Computed values

We ran r²SCAN+rVV10 on RhPBr2 (space group P3m1) and found that its stiffness coefficient c11 is 117 GPa, its stiffness coefficient c12 is 38.2 GPa, its stiffness coefficient c13 is 14.0 GPa, its stiffness coefficient c33 is 52.1 GPa, its stiffness coefficient c44 is 7.1 GPa and its stiffness coefficient c14 is -3.1 GPa.
We ran r2SCAN meta-GGA on Ba4Rh2In3 (space group C2/m) and found that its Ba 5d PDOS at E_F (states/eV/Ba atom) is 0.54, its Rh 4d PDOS at E_F (states/eV/Rh atom) is 0.45, its In 5s PDOS at E_F (states/eV/In atom) is 0.047 and its In 5p PDOS at E_F (states/eV/In atom) is 0.46.
When Ba2CdBi2 (space group Cmc2_1) is calculated with r²SCAN+SOC, the E_form is -0.95 eV/atom.
When BaTaRhO6 (space group P312) is calculated with PBEsol+DMFT, the largest local d moment surviving at long times in the paramagnet is 1.363 μB and the maximum instantaneous local moment of a d shell is 1.859 μB.